Calculated properties

ordered Ba0.75Sr0.25Mg (P4/mmm) / DFT (r2SCAN) / distance between the nearest strontium and magnesium atoms 3.64 Å / distance between the nearest barium and magnesium atoms 3.78 Å
Mn2Pd2Au3 (C2/m) / DFT (r2SCAN) / distance between the nearest manganese and palladium atoms 2.72 Å / minimum Au–Au interatomic distance 2.79 Å / distance between the nearest manganese and gold atoms 2.81 Å
Rb3PbGe2Cl9 (P-3m1) / r2SCAN+rVV10 / distance between the nearest germanium and chlorine atoms 2.57 Å / distance between the nearest lead and chlorine atoms 2.80 Å / distance between the nearest rubidium and chlorine atoms 3.58 Å
HgGaF6 (P-1) / DFT (r2SCAN) / distance between the nearest gallium and fluorine atoms 1.81 Å / distance between the nearest mercury and fluorine atoms 2.09 Å
La3YPd12 (P4/mmm) / DFT (r2SCAN) / minimum Pd–Pd interatomic distance 2.89 Å / distance between the nearest yttrium and palladium atoms 2.89 Å / distance between the nearest lanthanum and palladium atoms 2.95 Å
NaPmSe2 (R-3m) / r2SCAN+rVV10 / distance between the nearest promethium and selenium atoms 2.94 Å / distance between the nearest sodium and selenium atoms 3.03 Å
NdDyH2I4 (P-6m2) / r2SCAN+rVV10 / distance between the nearest dysprosium and hydrogen atoms 2.33 Å / distance between the nearest neodymium and hydrogen atoms 2.33 Å / distance between the nearest dysprosium and iodine atoms 3.13 Å / distance between the nearest neodymium and iodine atoms 3.20 Å
MgFeO3 (Pnma) / r2SCAN+U / distance between the nearest iron and oxygen atoms 1.91 Å / distance between the nearest magnesium and oxygen atoms 2.05 Å
HfNbMoZn (P4mm) / DFT (r2SCAN) / distance between the nearest niobium and molybdenum atoms 2.75 Å / distance between the nearest niobium and zinc atoms 2.81 Å / distance between the nearest hafnium and molybdenum atoms 2.86 Å
RbKPbF6 (P-31c) / DFT (r2SCAN) / distance between the nearest lead and fluorine atoms 2.08 Å / distance between the nearest potassium and fluorine atoms 2.66 Å / distance between the nearest rubidium and fluorine atoms 2.83 Å
Ni2TaSn (P63/mmc) / DFT (r2SCAN) / minimum Ni–Ni interatomic distance 2.42 Å / distance between the nearest nickel and tin atoms 2.52 Å / distance between the nearest nickel and tantalum atoms 2.69 Å
La2Zr3Si4 (P21/c) / DFT (r2SCAN) / minimum Si–Si interatomic distance 2.55 Å / distance between the nearest zirconium and silicon atoms 2.75 Å / distance between the nearest lanthanum and silicon atoms 3.02 Å
Na3Ca2SbS6 (C2/m) / DFT (r2SCAN) / distance between the nearest antimony and sulfur atoms 2.53 Å / distance between the nearest calcium and sulfur atoms 2.81 Å / distance between the nearest sodium and sulfur atoms 2.83 Å
Ti2ON (P4/mmm) / DFT (r2SCAN) / distance between the nearest titanium and nitrogen atoms 2.12 Å / distance between the nearest titanium and oxygen atoms 2.12 Å
LaGdH2I4 (P-6m2) / r2SCAN+rVV10 / distance between the nearest gadolinium and hydrogen atoms 2.38 Å / distance between the nearest lanthanum and hydrogen atoms 2.38 Å / distance between the nearest gadolinium and iodine atoms 3.17 Å / distance between the nearest lanthanum and iodine atoms 3.25 Å
ScRhGa2 (Cmcm) / DFT (r2SCAN) / distance between the nearest rhodium and gallium atoms 2.53 Å / distance between the nearest scandium and rhodium atoms 2.72 Å